First-principles data

At the r2SCAN level, W6Zr2Sc (space group P-3m1) shows a unit cell volume of 332.5 Å³ and a number of atoms in the cell of 18.
At the r2SCAN+rVV10 level, AlHg2SbCl4 (space group Pbcn) shows a unit cell volume (64 atoms) of 1850 Å³.
According to r2SCAN, NaCl-type potassium hydride has a unit cell volume of 181.2 Å³, a number of atoms in the cell of 8 and a volume per atom of 22.65 Å³.
At the r2SCAN+rVV10 level, chalcopyrite copper gallium diselenide (space group I-42d) shows a unit cell volume of 344.8 Å³ and a number of atoms in the cell of 16.